When the Sr-Rh-Zn compound Sr$_{3}$Rh$_{4}$Zn$_{4}$ [I-43m, No. 217] is calculated with r²SCAN, the unit cell volume (22 atoms) is 462.9 Å³. When monoclinic ordered PbS₀.₂₅Se₀.₂₅Te₀.₅ [C2/m, No. 12] is calculated with PBEsol, the unit cell volume is 481.0 Å³ and the number of atoms in the cell is 16.